Calculated properties

compound & space group & theory & result \\
\hline
Cs2Cu3SnF12 & R-3m & r2SCAN+U & magnetic moment 0.00 μB per atom \\
molybdenum dioxide (100) (P4$_{2}$/mnm) on a zinc sulfide (10$\bar{1}$0) (P6$_{3}$mc) [4H polytype] substrate & - & r2SCAN+rVV10 & smallest cross-interface atomic separation 1.99 Å; interface dipole barrier -0.29 eV \\
Y$_{2}$Sc$_{2}$Te$_{2}$Se$_{3}$S$_{2}$ & P$\bar{1}$, #2 & r2SCAN & atomic volume 26.2 Å^3/atom \\
V$_{3}$Fe$_{4}$Ga & Im$\bar{3}$m, #229 & r2SCAN & magnetic moment 0.67 μB per atom \\